Computed values

tetragonal lead titanate, uniaxially strained by +1% along [100]
functional: r²SCAN
min. optical phonon freq. at Γ (imag. as negative): 97.50 1/cm

NbCu2Ag [P4/mmm]
functional: HSE
min. optical phonon freq. at Γ (imag. as negative): 89.81 1/cm